Computed values

Formula & Symmetry & Functional & Reflectance (λ = 450 nm) [%] & Reflectance (λ = 550 nm) [%] & Reflectance (λ = 633 nm) [%] & Reflectance (λ = 650 nm) [%] \\
\hline
cubic Sr$_{2}$Ca$_{6}$P & No. 225 & DFT-r2SCAN & 31 & 46 & 51 & 51 \\
PdAu4Zn & C2/m & DFT-r2SCAN & 51 & 59 & 68 & 69 \\
tetragonal Ti$_{2}$NbFe & No. 123 & DFT-r2SCAN & 53 & 56 & 60 & 61 \\
Rh2AsTe & P4mm & r²SCAN+rVV10 & 53 & 52 & 45 & 44 \\
orthorhombic Y$_{2}$ZnSe & No. 63 & DFT-r2SCAN & 25 & 44 & 56 & 57 \\
Y4Ir3 & R-3m & DFT-r2SCAN & 40 & 55 & 58 & 59 \\
LaY2P & R-3m & r²SCAN+rVV10 & 41 & 41 & 47 & 50 \\
Pd2AuSn2 & P-3m1 & DFT-r2SCAN & 63 & 65 & 64 & 65 \\
Ba2NiRhIn6 & R-3m & DFT-r2SCAN & 57 & 57 & 61 & 61 \\
hexagonal Mg$_{2}$PdGa$_{3}$ & No. 194 & DFT-r2SCAN & 68 & 70 & 72 & 72 \\
monoclinic Ba$_{2}$LaAl$_{2}$As$_{4}$ & No. 12 & r²SCAN+rVV10 & 34 & 32 & 31 & 30 \\
trigonal Y$_{2}$Pd$_{6}$Sn & No. 164 & DFT-r2SCAN & 51 & 57 & 55 & 56 \\
RhPd2Pt6 & C2/m & DFT-r2SCAN & 75 & 79 & 82 & 83 \\
rhombohedral Ca$_{2}$RhCu$_{3}$ & No. 166 & DFT-r2SCAN & 60 & 63 & 64 & 63 \\
rhombohedral Ga$_{2}$Ti$_{5}$N$_{3}$ & No. 166 & DFT-r2SCAN & 54 & 55 & 57 & 58 \\
orthorhombic Ta$_{2}$PtS$_{5}$ & No. 63 & r²SCAN+rVV10 & 33 & 32 & 32 & 32 \\
orthorhombic ZrCoGe$_{3}$ & No. 65 & DFT-r2SCAN & 50 & 50 & 53 & 53 \\
orthorhombic Sr$_{2}$NiRhGe$_{2}$ & No. 72 & r²SCAN+rVV10 & 36 & 45 & 55 & 56 \\
SrMg2SnGe & I4mm & DFT-r2SCAN & 48 & 52 & 50 & 50 \\
monoclinic AuTeSe & No. 13 & r²SCAN+rVV10 & 54 & 65 & 65 & 64 \\
Hf2ZrC3 & P-3m1 & DFT-r2SCAN & 39 & 43 & 46 & 46 \\
HoTc2 & P63/mmc & DFT-r2SCAN & 62 & 63 & 65 & 66 \\
orthorhombic YMoGe & No. 62 & DFT-r2SCAN & 48 & 50 & 52 & 52 \\
monoclinic Ba$_{3}$Sn$_{2}$N$_{2}$ & No. 11 & r²SCAN+rVV10 & 33 & 32 & 35 & 34 \\